formula, space group, theory, result
NbTl2F4, "Fmmm, No. 69", PET-OMat-S (machine-learned potential), conventional cell volume (Z = 4) 668.5 Å³; volume per atom 23.87 Å³
LaHfNi2, "Amm2, No. 38", HSE06, cell volume 153.0 Å³; number of atoms in the cell 8
NbW4PtAl2, "Pm, No. 6", PET-OMAD-S (machine-learned potential), unit-cell volume 124.1 Å³; number of atoms in the cell 8
Ca6Rh2Pd, Immm, r2SCAN, cell volume V (Z = 4) 964.1 Å³
Mo3Al2GaSb3, "Fmm2, No. 42", SG4, unit-cell volume (Z = 4) 605.8 Å³
wolframite InTaO4, P2/c, PBEsol, cell volume V 144.8 Å³; number of formula units Z 2; volume per atom 12.07 Å³
SnGeSi, "Imm2, No. 44", r2SCAN, unit cell volume (Z = 4) 304.4 Å³; volume per atom 25.36 Å³
Cd2AsP3, "C2, No. 5", PET-OMat-S+D3(BJ) (machine-learned potential), unit-cell volume (12 atoms) 271.1 Å³
KMo2(PO4)3, "P2_12_12_1, No. 19", r2SCAN+U, unit cell volume (Z = 4) 999.4 Å³; volume per atom 13.88 Å³
InGaN2, "R-3m, No. 166", PBEsol, conventional cell volume (hexagonal axes) 131.1 Å³; number of atoms in the cell 12
AgCuF4, "P-1, No. 2", r2SCAN, unit-cell volume (Z = 1) 79.50 Å³
Sr2HfTiO6, Pmm2, r2SCAN, volume of the unit cell 130.9 Å³; number of formula units Z 1
Na2Li2SSe, P4mm, HSE06, unit cell volume 111.8 Å³; number of atoms in the cell 6; volume per atom 18.64 Å³
NaCu2S2, "P-3m1, No. 164", r2SCAN, unit cell volume 84.90 Å³; number of formula units Z 1
MgLaAlO4, "Aem2, No. 39", PBEsol, volume of the conventional unit cell 363.8 Å³; number of atoms in the cell 28
CdCu2ZnO4, Pmm2, PBEsol, cell volume 82.52 Å³; number of formula units Z 1
FrKLaAgCl6, "F-43m, No. 216", PET-MAD-S 1.6 (machine-learned potential), unit cell volume 1301 Å³; number of formula units Z 4
Hf4Ta2CN5, "P-3m1, No. 164", PW91, unit cell volume 139.0 Å³; number of atoms in the cell 12
double perovskite Cs2InSbCl6, -, HSE06, cell volume 1448 Å³; number of formula units Z 4
V3Ag4, "P6/mmm, No. 191", PET-MAD-S 1.6 (machine-learned potential), cell volume V (Z = 1) 111.5 Å³; volume per atom 15.92 Å³
Ba4As2Br, "R-3m, No. 166", r2SCAN+rVV10, "volume of the unit cell (hexagonal axes, 21 atoms) 933.9 Å³"
CrCd4Zn3Sn8Sb16, "I-4, No. 82", r2SCAN+rVV10, conventional cell volume 2102 Å³; number of atoms in the cell 64
LiZnPTe2Se2, "C2, No. 5", PBEsol, unit-cell volume 378.3 Å³; number of atoms in the cell 14; volume per atom 27.02 Å³
AgCuSb, "I4/mmm, No. 139", r2SCAN, unit cell volume 226.2 Å³; number of atoms in the cell 12; volume per atom 18.85 Å³
TiTc2O6, P-31m, HSE06, unit-cell volume (9 atoms) 93.78 Å³; volume per atom 10.42 Å³
Ni15Cu4Zn, "P4/mmm, No. 123", r2SCAN, unit cell volume 215.2 Å³; number of atoms in the cell 20
Cd4SSe2Te, "R3m, No. 160", LDA, cell volume V (hexagonal axes) 538.3 Å³; number of atoms in the cell 24
Zn2In3AlO8, "R-3m, No. 166", SevenNet-l3i5+D3(BJ) (machine-learned potential), unit cell volume (hexagonal axes) 512.0 Å³; number of formula units Z 3
Pd4AuCuSn2, "Amm2, No. 38", PBEsol, unit cell volume (Z = 2) 253.3 Å³
Sc3Al2N5, "I-4m2, No. 119", HSE06, cell volume V 254.5 Å³; number of formula units Z 2
scheelite-type CsTcO4, I41/a, HSE06, volume of the unit cell 527.8 Å³; number of atoms in the cell 24
Rb2CuF4, Cmce, r2SCAN, volume of the unit cell (28 atoms) 477.4 Å³